DFT results

Crystal	Space group	Method	DOS at the Fermi level (SOC included) [per eV per atom]
Ca2IrSb2	C2/m	r²SCAN+rVV10	0.46